- Nb2MoReSe8 in P3m1, at the lattice parameters of Nb2MoReS8: MS0 net magnetic moment 0.03 μB/atom
- Zr6Pd5Pt in P-1: r2SCAN states at the Fermi level per eV per atom of its element (Zr 4d) 1.01, states at the Fermi level per eV per atom of its element (Pd 4d) 0.22, states at the Fermi level per eV per atom of its element (Pt 5d) 0.23
- Mg3Zn3S4Se2 in P3m1, uniaxial strain ∥ [1-100]: +2%, transverse dimensions constant: PBEsol mean electron effective mass 0.18 m_e
- KIBr4 in I4/mcm: r²SCAN+rVV10 electrons per atom (filled shells, K 3p) 6.0, band centre from the valence band top (filled shells, K 3p) -11.82 eV, electrons per atom (filled shells, I 5p) 4.1, electrons per atom (filled shells, Br 4p) 5.4, band centre from the valence band top (filled shells, Br 4p) -1.17 eV
- HfPd14Cu in P4/mmm: r2SCAN resistivity times mean free path along worst axis 12.5 ×10⁻¹⁶ Ω m²
- MoCrW in P-4m2: BLYP (remark: doubtful: it includes the strain energy of another functional's geometry) formation energy 0.32 eV/atom
- moskvinite-(Y) (KNa2YSi6O15), T = 600 K: r2SCAN lattice thermal conductivity within one 100 nm grain (a) 1.2 W/(m K), lattice thermal conductivity within one 100 nm grain (b) 1.2 W/(m K), lattice thermal conductivity within one 100 nm grain (c) 0.93 W/(m K)
- CaLaNi2As2 in P-3m1: PET-OMat-S (machine-learned potential) lowest optical phonon at the zone centre (negative if imaginary) 81.05 cm⁻¹
- HfTaC in Pnma: r2SCAN field gradient Vzz (Hf) 27.5 ×10²¹ V/m², field gradient's asymmetry (Hf) 0.73, quadrupole coupling size (Hf) 2240 MHz, highest NQR line (Hf) 453 MHz, field gradient Vzz (Ta) 5.98 ×10²¹ V/m², field gradient's asymmetry (Ta) 0.07
- CaTi4N6 in Cmcm: r2SCAN energy above hull 0.0 meV/atom, cohesive energy 6.19 eV/atom, density 4.49 g/cm³
- sodium hexafluoroarsenate in R-3: PBEsol (remark: without LO-TO splitting) highest zone-center phonon frequency 669 cm-1
- Ca2ZrTiGe2O10 in P-1: r2SCAN field gradient Vzz (Ge) 3.85 ×10²¹ V/m², field gradient's asymmetry (Ge) 0.92, quadrupole coupling size (Ge) 18.3 MHz, highest NQR line (Ge) 2.82 MHz
- Zr2TiCu in P4/mmm: PBEsol density of states within about 0.2 eV of the Fermi level 0.787 states/eV per atom, mean Fermi velocity 3.053 10⁵ m/s, shear modulus (Hill average) 46.62 GPa, Young's modulus (Hill average) 123.4 GPa, elastic constant C11 181.8 GPa, elastic constant C12 63.69 GPa
- PdPtZn6 in Fmmm: r2SCAN mean Bader basin volume (Pd) 16.8 Å³, mean Bader basin volume (Pt) 19.7 Å³, mean Bader basin volume (Zn) 12.7 Å³
- Mn3CuPo4 in I-42m: r²SCAN with spin-orbit coupling, self-consistent self-consistent anisotropy constant K in r2SCAN -0.24 MJ/m³, self-consistent anisotropy energy per magnetic atom in r2SCAN -0.132 meV
- ScNi3C in Pm-3m: r2SCAN states at the Fermi level 0.64 per eV per atom